compound	theory	remark	result
ScGa2 on 3C-SiC(110)	r2SCAN with HSE06 band edges	this method failed its lab check	electron barrier 0.66 eV; hole barrier 1.57 eV
Ti(0001) in contact with antifluorite-structured Li₂O(111)	r2SCAN+rVV10 with HSE06 band edges	-	electron barrier 3.49 eV
Zn(0001) contact to 1L-PdSe₂	r2SCAN+rVV10 with HSE06 band edges	this method failed a lab check: a barrier's change between two contacts, against spectra	electron barrier 0.756 eV; hole barrier 1.489 eV
O-terminated diamond(110)–ErBi interface	r2SCAN with HSE06 band edges	this method failed its lab check; 4f levels left out	electron barrier 3.12 eV; hole barrier 2.17 eV
YNi₂(100)/SrO(100) interface	r2SCAN+rVV10 with HSE06 band edges	this method failed a lab check: a barrier's change between two metals on one substrate	electron barrier 0.89 eV; hole barrier 3.89 eV
As(0001) contact to 1L-MoSi₂N₄	r2SCAN+rVV10 with HSE06 band edges	this method failed a lab check: a barrier's change between two contacts, against spectra	electron barrier 0.871 eV; hole barrier 1.506 eV
LaPd3 on 3C-SiC(001)	r2SCAN with HSE06 band edges	this method failed its lab check	electron barrier 0.82 eV; hole barrier 1.40 eV
ZrS(001)/SrO(100) interface, fit 2	r2SCAN+rVV10 with HSE06 band edges	this method failed a lab check: a barrier's change between two metals on one substrate	electron barrier 2.75 eV; hole barrier 2.02 eV